Simulation summary

crystal	method	cell volume V [Å³]	number of formula units Z
cubic Laves phase GdAl2	r²SCAN0	493.9	8